When PbCd4TeSe4 (Cm) is calculated with r²SCAN, the density is 5.731 g/cm³, the mean distance to the nearest neighbour is 2.697 Å, the lattice constant b is 4.448 Å, the lattice constant c is 6.395 Å, the β of the conventional cell is 102.6 ° and the mean distance from Te to its 4 nearest neighbours is 2.831 Å. When Hf2AlB (P63/mmc) is calculated with r²SCAN, the volume is 17.9 Å³ per atom. We ran GGA-PBEsol on NbVN2 (Imm2) (-1.2% uniaxial strain along [001]) and found that its calculated band gap is 0.00 eV. When NiAuSb2 (P-3m1) is calculated with r²SCAN, the states at Fermi level with spin-orbit coupling is 0.41 per eV per atom. When Mg3ZnTe4 (P-43m) is calculated with r²SCAN, the formation energy is -0.92 eV per atom. We ran r2SCAN+rVV10 on La3SnO (Cmmm) and found that its states at Fermi level with spin-orbit coupling is 0.71 per eV per atom. When cubic RbF(100) on top of defect chalcopyrite ZnIn2Te4(100) is calculated with r2SCAN+rVV10, the work of separation is 0.124 J/m², the shortest distance across is 2.90 Å and the interface dipole is -0.506 eV. When an oxygen–carbon defect pair (O_i–C_i) in 4H-carborundum (P63mc) is calculated with r²SCAN, the binding energy (positive if they attract) (C_i(+2) + O_i(0) → C_i–O_i(+2)) is 2.80 eV, the binding energy (positive if they attract) (C_i(+1) + O_i(0) → C_i–O_i(+1)) is 2.66 eV, the binding energy (positive if they attract) (C_i(0) + O_i(0) → C_i–O_i(0)) is 2.18 eV, the binding energy (positive if they attract) (C_i(-1) + O_i(0) → C_i–O_i(-1)) is 2.12 eV and the binding energy (positive if they attract) (C_i(0) + O_i(-2) → C_i–O_i(-2)) is 1.33 eV. When Si4GeC3 (P-43m) (-1.6% (001) biaxial strain) is calculated with GGA-PBEsol, the lowest optical phonon at the zone centre (negative if imaginary) is 195.5 cm⁻¹. We ran GGA-PBEsol on Sn5GePb4 (Cm) and found that its calculated band gap is 0.00 eV. We ran MACE-MPA-0 (machine-learned potential) on Cu2HgTiSe2Te2 (C2) and found that its shear modulus (Hill average) is 12.89 GPa, its Young's modulus (Hill average) is 35.19 GPa, its Poisson's ratio (Hill average) is 0.365, its longitudinal speed of sound in a polycrystal is 3.164 km/s, its transverse speed of sound in a polycrystal is 1.460 km/s and its elastic Debye temperature is 163.1 K. We ran r2SCAN with HSE06 band edges on the oxygen self-interstitial (O_i) in calcium metastannate (Pnma) and found that its zero phonon line (electron capture at charge +1) is 3.00 eV, its relaxation energy (electron capture at charge +1) is 0.94 eV, its mean phonon energy (electron capture at charge +1) is 65 meV, its lower bound on the Huang Rhys factor (electron capture at charge +1) is 14.6 and its emission peak if radiative (electron capture at charge +1) is 2.05 eV. We ran r²SCAN on SiO2 (P21/c) and found that its elastic constant (C46) is 9.0 GPa. When ScZrAg2 (P4mm) is calculated with r²SCAN, the plasma frequency is 3.54 eV, the rms Fermi velocity is 3.36 ×10⁵ m/s, the resistivity times mean free path is 14.8 ×10⁻¹⁶ Ω m², the lowest plasma frequency is 3.37 eV, the highest plasma frequency is 3.85 eV and the resistivity times mean free path along best axis is 13.1 ×10⁻¹⁶ Ω m². When the (0 1 0) facet of Sr2CrN3 (P-1) (Sr termination above N, from the bulk band edges) is calculated with HSE06 (remark: The ionisation energy lies outside the usual range, so it may be wrong), the surface electron affinity is -0.16 eV. When SrPd4Ge (C2/m) is calculated with r²SCAN, the states at the Fermi level per eV per atom of its element (Sr 4d) is 0.32, the states at the Fermi level per eV per atom of its element (Pd 4d) is 0.36, the states at the Fermi level per eV per atom of its element (Ge 4s) is 0.11 and the states at the Fermi level per eV per atom of its element (Ge 4p) is 0.63. We ran r2SCAN+rVV10 on Ba5P5Br3 (C2/m) and found that its mean Bader basin volume (Ba) is 28.2 Å³, its mean Bader basin volume (P) is 30.6 Å³ and its mean Bader basin volume (Br) is 42.7 Å³. When C14H16N2O4 (Pc) is calculated with r2SCAN+rVV10 shifted to the HSE06 gap, the refractive index at 589 nm (perpendicular to the bc plane) is 1.52, the refractive index at 589 nm (along b) is 1.80 and the refractive index at 589 nm (along c) is 1.84. When Ta4Nb3Ni6 (R-3m) is calculated with r²SCAN, the reflectance (450 nm) is 57 %, the reflectance (550 nm) is 55 %, the reflectance (633 nm) is 60 % and the reflectance (650 nm) is 61 %. We ran r²SCAN on Na3LiCl4 (Imm2) and found that its mean electronic relative permittivity is 2.196 and its long-wavelength refractive index (mean over directions) is 1.482. We ran r2SCAN+rVV10 with HSE06 band edges on a tin substitutional on antimony (SnSb) in orthorhombic BiSbSe3 (remark: further charges may be stable) and found that its transition level above valence band (+1/-1) is 0.54 eV and its transition level below conduction band (+1/-1) is 0.79 eV. We ran r²SCAN on LiBaScS3 (Cmcm) and found that its distance to the next valence band is 0.01 eV. When CaRu2GeN (Cmcm) is calculated with r²SCAN, the electrons per atom (filled shells, Ru 4d) is 7.2, the band centre from the Fermi level (filled shells, Ru 4d) is -2.80 eV, the electrons per atom (filled shells, Ge 4s) is 1.4, the band centre from the Fermi level (filled shells, Ge 4s) is -9.61 eV, the electrons per atom (filled shells, Ge 4p) is 3.0 and the band centre from the Fermi level (filled shells, Ge 4p) is -3.68 eV. When Sc5Ni2RhIn2 (P4/mbm) is calculated with r²SCAN, the reflectance (450 nm) is 49 %, the reflectance (550 nm) is 49 %, the reflectance (633 nm) is 51 % and the reflectance (650 nm) is 52 %.